First-principles data

According to r2SCAN with spin–orbit coupling, electrons in Sr2OTe in P4/nmm has a thermopower at 900 K for a doping level of 1e+18 cm⁻³ of -529 μV/K, a thermopower at 900 K for a doping level of 1e+19 cm⁻³ of -333 μV/K and a thermopower at 900 K for a doping level of 1e+20 cm⁻³ of -151 μV/K. At the r2SCAN meta-GGA level, amorphous In48Ga36Sn16 oxide (remark: a learned potential made the glass) shows a static k value of 14.077. According to r2SCAN+rVV10, a (10-17) slab of alpha-NaFeO2-type BiKS2 has an E_surf of 0.5 J/m^2. According to HSEsol, a (010) slab of PbK2SeTe in P21/m, monoclinic (13.5 Å thick) has a surface electron affinity of 2.5 eV.